Computed values

compound  space group  functional  result
C2H8N2  P21/c, no. 14  r2SCAN+rVV10  average partial charge on carbon by Bader partitioning 0.36 e; average partial charge on hydrogen by Bader partitioning 0.20 e; average partial charge on nitrogen by Bader partitioning -1.15 e
La2ScInO  P4/mmm  DFT-r2SCAN  magnitude of C_Q(Sc) 32.5 MHz; highest nuclear quadrupole resonance frequency of scandium 6.96 MHz; V_zz(In) -6.69 ×10²¹ V/m²; indium electric field gradient (EFG) asymmetry parameter 0.00; magnitude of C_Q(In) 125 MHz; highest nuclear quadrupole resonance frequency of indium 20.8 MHz